When Mg₂Ni₂AgZn₅ (P4/mbm) is calculated with r²SCAN, the unscreened free-carrier plasma energy ħω_p is 5.39 eV, the lowest of the three principal unscreened plasma energies is 5.06 eV, the lowest plasmon energy is 12.55 eV, the plasmonic quality factor −ε1/ε2 at 633 nm is 0.68, the solar absorptance of an opaque sample is 28 % and the fraction of daylight transmitted by a 10-nm-thick film is 26 %. We ran r²SCAN on MgIr2Sn (P4/mmm) and found that its unscreened free-carrier plasma energy ħω_p is 5.05 eV, its lowest of the three principal unscreened plasma energies is 4.29 eV, its lowest plasmon energy is 18.76 eV, its solar absorptance of an opaque sample is 42 %, its fraction of daylight transmitted by a 10-nm-thick film is 34 % and its spectral extent of optical hyperbolicity is 0.00 eV. When CaAuIn (P6̄m2) is calculated with r²SCAN, the unscreened free-carrier plasma energy ħω_p is 5.47 eV, the lowest of the three principal unscreened plasma energies is 5.23 eV, the lowest plasmon energy is 2.08 eV, the width Δ(ħω) of the transparency band above the plasmon is 0.00 eV, the plasmonic quality factor −ε1/ε2 at 633 nm is 1.1 and the solar absorptance of an opaque sample is 34 %. We ran r²SCAN on HfTiRh (P4/nmm) and found that its unscreened free-carrier plasma energy ħω_p is 3.75 eV, its lowest of the three principal unscreened plasma energies is 3.06 eV, its lowest plasmon energy is 9.74 eV, its solar absorptance of an opaque sample is 41 %, its fraction of daylight transmitted by a 10-nm-thick film is 19 % and its spectral extent of optical hyperbolicity is 0.00 eV. When Ca₃CuZn₃ (C2/m) is calculated with r²SCAN, the unscreened free-carrier plasma energy ħω_p is 3.64 eV, the lowest of the three principal unscreened plasma energies is 2.42 eV, the lowest plasmon energy is 11.10 eV, the plasmonic quality factor −ε1/ε2 at 633 nm is 1.2, the solar absorptance of an opaque sample is 27 % and the fraction of daylight transmitted by a 10-nm-thick film is 40 %. When AgAu2Bi (P4/mmm) is calculated with r²SCAN, the unscreened free-carrier plasma energy ħω_p is 7.26 eV, the lowest of the three principal unscreened plasma energies is 6.99 eV, the lowest plasmon energy is 10.62 eV, the plasmonic quality factor −ε1/ε2 at 633 nm is 0.45, the solar absorptance of an opaque sample is 28 % and the fraction of daylight transmitted by a 10-nm-thick film is 22 %. We ran r²SCAN on Sr₂Ca₂Mg (I4/mmm) and found that its unscreened free-carrier plasma energy ħω_p is 3.61 eV, its lowest of the three principal unscreened plasma energies is 3.54 eV, its plasmonic quality factor −ε1/ε2 at 633 nm is 1.4, its solar absorptance of an opaque sample is 30 % and its fraction of daylight transmitted by a 10-nm-thick film is 62 %. When Mg₅Rh₂Ag (Pbam) is calculated with r²SCAN, the unscreened free-carrier plasma energy ħω_p is 4.39 eV, the lowest of the three principal unscreened plasma energies is 3.98 eV, the lowest plasmon energy is 12.82 eV, the plasmonic quality factor −ε1/ε2 at 633 nm is 0.23, the solar absorptance of an opaque sample is 35 % and the fraction of daylight transmitted by a 10-nm-thick film is 31 %.